First-principles data

Ti3Mo4 (space group I4/mmm, no. 139) (under biaxial strain of +0.8% in the (001) plane) was studied in r²SCAN, where its (001) out-of-plane strain equals -0.706 %. SnSi6C (space group P-42m, no. 111) (under biaxial strain of -1.2% in the (001) plane) was studied in r²SCAN, where its (001) out-of-plane strain equals 0.978 %. Within HSE06, AgIn2PSe2 (space group I-4m2) (+0.5% biaxial strain in the (001) plane) is found to have a (001) out-of-plane strain of -0.623 %. Within HSE06, copper aluminum diselenide (CuAlSe2) (space group P42/m, no. 84) (under biaxial strain of +0.75% in the (001) plane) is found to have a (001) out-of-plane strain of -0.055 %.